DFT results

Compound & Space group & Case & Method & Remark & Result \\
\hline
YMgAu$_2$ (100) & Fm$\bar{3}$m, #225 & terminated by 2 Au over YMg & DFT (r2SCAN) & - & work function 4.4 eV \\
ZrRhBi & F$\bar{4}$3m, #216 & - & BLYP & - & min. optical phonon freq. at Γ (imag. as negative) 146.5 cm^-1 \\
TlBi$_2$NiO$_6$ & R3, #146 & - & r²SCAN+U & - & m$_e$* (DOS) 1.3 m_e; conduction band effective density of states N$_c$ at 300 K 3.6e+19 cm^-3; ΔE to next CB (same spin) 2.03 eV; energy separation to the opposite-spin conduction band minimum 1.89 eV; effective mass (holes) 4.9 m_e; m$_h$* (DOS) 9.5 m_e \\
ScAl$_5$N$_6$ & P3m1, #156 & -3% biaxial strain parallel to (0001) & DFT (r2SCAN) & without LO-TO splitting & highest-frequency Γ mode without LO–TO splitting 894 cm^-1 \\
CaLaAg$_3$ & Cmcm, #63 & - & DFT (r2SCAN) & - & electric field gradient (EFG) V$_{zz}$ at calcium nuclei 0.22 ×10²¹ V/m²; asymmetry parameter η of the Ca EFG tensor 0.15; unsigned quadrupole coupling constant (QCC) of Ca 0.219 MHz; Ca NQR frequency ν$_{NQR}$ (highest line) 0.047 MHz; electric field gradient (EFG) V$_{zz}$ at lanthanum nuclei 3.73 ×10²¹ V/m²; asymmetry parameter η of the La EFG tensor 0.12 \\
BaMnBr$_5$ & C2/c, #15 & - & r²SCAN+U+rVV10 & - & average electron effective mass 3.30 m_e \\
Mg3BiSb & P21/m & - & hybrid DFT (HSE06) & - & computed electronic band gap 0.8 eV \\
BeZn$_3$Te$_4$ & P$\bar{4}$3m, #215 & -1.5% biaxial strain parallel to (001) & TM & - & energy difference ΔE with respect to the unstrained lattice 3.215 meV/atom; avg. in-plane stress (+ = tension) -1.205 GPa \\
Mn$_2$VS$_4$ & C2/m, #12 & - & DFT (r2SCAN) & - & magnetic moment per atom 1.6 μB/atom \\
ordered Ga$_{0.25}$Al$_{0.75}$N & P$\bar{4}$3m, #215 & at p = 10 GPa & HSE06+BSE & - & index of refraction at 589 nm (excitons included) 2.226 \\
ZnMn$_3$O$_7$ & R$\bar{3}$, #148 & - & r²SCAN+U & - & effective mass of holes in the a–b plane 11 m_e; c-axis hole effective mass 6.4 m_e \\
a-Si$_{40}$N$_{40}$O$_{20}$ & - & $\mathrm{Au_{i}}$ & hybrid DFT (HSE06) & this method missed its lab check in oxides; a learned potential made the glass & site-to-site standard deviation of the vertical transition level (+1 → 0) relative to the valence band maximum 0.60 eV; site-to-site standard deviation of the vertical transition level (0 → +1) relative to the valence band maximum 0.25 eV; site-to-site standard deviation of the vertical transition level (0 → -1) relative to the valence band maximum 0.39 eV; site-to-site standard deviation of the vertical transition level (-1 → 0) relative to the valence band maximum 0.51 eV \\